La2YAs3 in I4/mmm by r2SCAN+rVV10 => K_0 74 GPa
Ba2BiCoO5 in Cmc21 by r2SCAN+U => energy offset ΔE to the next same-spin valence band 0.00 eV
Nb4ZnAlC2 in P-6m2, no. 187 by optB88-vdW (remark: doubtful: it includes the strain energy of another functional's geometry) => enthalpy of formation -0.5 eV/atom
Ba2US6 in P42/nmc, neutral S vacancy, site 8g at 0.25 0.56 0.42, S-rich by r2SCAN+rVV10 => E_form 0.6 eV
BaSrPtSi in R3m, (11-20) surface, 6.4 Å film by DFT-r2SCAN => DOS near E_F (about ±0.2 eV) 0.920 states/eV per atom
A15 V3Rh by DFT-r2SCAN => DOS near E_F (about ±0.4 eV) 0.866 states/eV per atom
RhZn2Ge2 in C2/m by DFT-r2SCAN => calculated band gap 0.0 eV
Y2NiPd in Pmn2_1, no. 31 by DFT-r2SCAN => EFG tensor eigenvalue V_zz for Ni 2.89 ×10²¹ V/m², η_Q(Ni) 0.73, absolute value of the nuclear quadrupole coupling constant of nickel 11.3 MHz, position of the highest-frequency peak in the nickel NQR spectrum 6.15 MHz, EFG tensor eigenvalue V_zz for Pd -7.27 ×10²¹ V/m², η_Q(Pd) 0.48
Li7TaO6 in P1, (111) surface by DFT-r2SCAN (remark: may be polar) => surface energy σ 0.8 J m-2
VTe4At in P-1, no. 2 by r2SCAN+rVV10 => smallest tellurium–tellurium separation d_min 2.70 Å, shortest V–Te bond length 2.73 Å, shortest Te–At bond length 3.38 Å
NiAg3 in P4/nmm, on the lattice of NiPt3 by DFT-PBEsol => magnetic moment 0.1 μB/atom
Fe3Pd6Au in P21/m by DFT-r2SCAN => magnetic moment 1.2 μB/atom